Calculated properties

Within r²SCAN, Al8CaLa3 (R3m) is found to have a R(450 nm) of 60 %, a R(550 nm) of 63 %, a R(633 nm) of 61 % and a R(650 nm) of 62 %.
Within r²SCAN, Ni3PtSi4 (Pm) is found to have a R(450 nm) of 47 %, a R(550 nm) of 49 %, a R(633 nm) of 48 % and a R(650 nm) of 48 %.
Ni5Sn3Sr (Cmcm) was studied in r²SCAN, where its R(450 nm) equals 44 %, its R(550 nm) equals 52 %, its R(633 nm) equals 56 % and its R(650 nm) equals 57 %.
Mg3NiSc4 (P4/mmm) was studied in r²SCAN, where its R(450 nm) equals 49 %, its R(550 nm) equals 51 %, its R(633 nm) equals 55 % and its R(650 nm) equals 56 %.
Ga2In2Sn (C2/m) was studied in r²SCAN, where its R(450 nm) equals 82 %, its R(550 nm) equals 81 %, its R(633 nm) equals 81 % and its R(650 nm) equals 80 %.
Within r²SCAN, Ga2Mg6Ru (P-62m) is found to have a R(450 nm) of 63 %, a R(550 nm) of 68 %, a R(633 nm) of 69 % and a R(650 nm) of 69 %.
Within r²SCAN, Zr2Ti3Ru (R-3m) is found to have a R(450 nm) of 57 %, a R(550 nm) of 60 %, a R(633 nm) of 56 % and a R(650 nm) of 56 %.
Within r²SCAN, CaY2Cu2 (P4/mbm) is found to have a R(450 nm) of 44 %, a R(550 nm) of 62 %, a R(633 nm) of 66 % and a R(650 nm) of 67 %.
Within r²SCAN, InNb12Sb3 (Pmmm) is found to have a R(450 nm) of 55 %, a R(550 nm) of 55 %, a R(633 nm) of 57 % and a R(650 nm) of 57 %.
Ta3Rh3Pd2 (Pmmm) was studied in r²SCAN, where its R(450 nm) equals 59 %, its R(550 nm) equals 62 %, its R(633 nm) equals 61 % and its R(650 nm) equals 62 %.
Fe5Y (F-43m) was studied in r²SCAN, where its R(450 nm) equals 59 %, its R(550 nm) equals 60 %, its R(633 nm) equals 63 % and its R(650 nm) equals 64 %.
Within r²SCAN+rVV10, Bi2In6Pd (P-62m) is found to have a R(450 nm) of 76 %, a R(550 nm) of 78 %, a R(633 nm) of 75 % and a R(650 nm) of 75 %.